Computed values

When V$_2$TiHfSe$_8$ [Cmm2, no. 35] is calculated with AM05, the cell volume V is 526.9 Å³ and the number of atoms in the cell is 24. When PtTa$_2$ [I4/mcm, no. 140] is calculated with optB86b-vdW, the cell volume V (12 atoms) is 210.8 Å³.